First-principles data

r2SCAN+U predicts that TlGa(SO4)2 in P321 has a theoretical band gap of 5.33 eV.

HSE06 hybrid DFT gives Y3AsTe2 in Immm a theoretical band gap of 0.00 eV.

r2SCAN meta-GGA gives the Fe-Co-Ni compound FeCo3Ni3 in R3 a theoretical band gap of 0.00 eV.

DFT (PBEsol) gives Ca3SeC3 in P-6m2 (-0.75% uniaxial strain along [0001]) a theoretical band gap of 1.09 eV.

BLYP predicts that the Hf-Ir-Ag compound Hf4IrAg in P4/mmm has a theoretical band gap of 0.00 eV.

r2SCAN meta-GGA predicts that the bismuth rhenium oxide Bi2Re3O12 in I4/mmm has a theoretical band gap of 0.00 eV.

r2SCAN meta-GGA gives Tl2Ra3O5Cl2 in I4/mmm a theoretical band gap of 0.00 eV.

HSE06 hybrid DFT gives the (110) surface of manganese iron boride MnFe2B in I-4 (thickness t = 11.8 Å) a theoretical band gap of 0.00 eV.